Calculated properties

Ga₃In₃Y₂ (Pmmm)
functional: r²SCAN
states at the Fermi level: 0.40 per eV per atom

Zn₁₁RhSc (C2/m)
functional: r²SCAN
states at the Fermi level: 0.34 per eV per atom